Simulation summary

crystal	space group	system	method	remark	result
AlCr3VTe8	R3m	-	r2SCAN+rVV10	-	N(EF) including spin-orbit coupling 0.23 per eV per atom
Li2Fe(PO4)2	P-1	-	hybrid DFT (HSE06)	-	magnitude of the largest Fe magnetic moment within atomic spheres 4.13 μB; magnitude of the largest O magnetic moment within atomic spheres 0.36 μB
Cs2CdTe2	Ibam	temperature: 300	Boltzmann equation in PET-MAD, on a structure that the potential relaxed and DFT didn't	-	average κL at 300 K (MLIP, BTE) 0.51 W m-1 K-1; κph at 300 K along the most thermally conductive direction, from the BTE using a machine learning potential (MLP) 0.72 W m-1 K-1; phonon thermal conductivity κph in the direction where it is lowest, from the Boltzmann equation with an ML potential at 300 K 0.34 W m-1 K-1; max-to-min anisotropy ratio of the phonon thermal conductivity at 300 K from BTE calculations with a machine-learned force field 2.08; isotropic average of κl at 300 K in the absence of isotopic disorder (MLFF-based Boltzmann transport calculation) 0.51 W m-1 K-1; mean ratio of phonon linewidth to phonon frequency at 300 K from the Boltzmann equation with MLIP force constants 4.14 %
ZnSb2	P41212	temperature: 600, bands: hse06, carriers: electrons, doping: 19	r2SCAN's bands fitted to HSE06's (with spin-orbit coupling)	-	band-gap energy of the bands employed, from HSE06 with spin-orbit coupling (SOC) 1.20 eV
rhombohedral barium bismuth oxide	R-3	-	hybrid DFT (HSE06)	doubtful: the cell's symmetry or starting geometry may have kept it from a lower structure	shortest Ba nearest-neighbour distance 2.712 angstrom; largest Ba–ligand distance in the first coordination shell 2.712 angstrom
Mn3Cr2O8	C2/m	-	r2SCAN+U	-	44 component of the elastic stiffness tensor in Voigt notation 84.4 GPa; 55 component of the elastic stiffness tensor in Voigt notation 83.7 GPa; 66 component of the elastic stiffness tensor in Voigt notation 94.5 GPa; 15 component of the elastic stiffness tensor in Voigt notation -18.4 GPa; 25 component of the elastic stiffness tensor in Voigt notation -8.0 GPa; 35 component of the elastic stiffness tensor in Voigt notation -35.4 GPa
ScNbO4 (scandium orthoniobate)	Pnc2	Zr_Sc	r2SCAN with HSE06 band edges	further charges may be stable	unpaired electron number in the q = +1 state 0.00; unpaired electron number in the q = 0 state 1
Zn3Al	Pm-3m	-	DFT (LDA)	-	volume per atom 14.2 Å3/atom
NiP4O11 (nickel ultraphosphate)	P21/c	-	r2SCAN+U	the magnetic order is undecided	net magnetization 0.12 μ_B/atom
KCu2ICl2	P21/m	-	r2SCAN+rVV10 shifted to the HSE06 gap	-	photon energy hν at the 1 per micron onset of direct absorption 3.80 eV; computed onset–gap separation (E_onset − E_gap) 0.28 eV; photon energy hν at the 10 per micron onset of direct absorption 4.33 eV; optical absorption coefficient for vertical transitions at a wavelength of 589 nm 0.00 per μm; maximum theoretical PV efficiency for a 0.5-micrometer-thick absorber (direct absorption only) 0.5 %
YCuAl2	R-3m	-	DFT (r2SCAN)	-	electric field gradient (EFG) Vzz at aluminum nuclei 0.94 ×10²¹ V/m²; Al quadrupolar asymmetry parameter ηQ 0.78; modulus of the aluminum nuclear quadrupole coupling e²Qq/h 3.35 MHz; max. NQR freq. (Al) 0.918 MHz
C10H15NO	P21	-	r2SCAN+rVV10	-	effective hole mass parallel to b 8.1 m₀; hole effective mass along a direction 26° from [10−1] 11 m₀; hole effective mass along a direction 5° from [101] 30 m₀